Simulation summary

1. Ir3Al5 (space group P2/m): PBEsol (remark: without LO-TO splitting) highest zone-center phonon 440 cm⁻¹
2. TiPoO4 (space group P2_1): r2SCANh (remark: without LO-TO splitting) highest zone-center phonon 733 cm⁻¹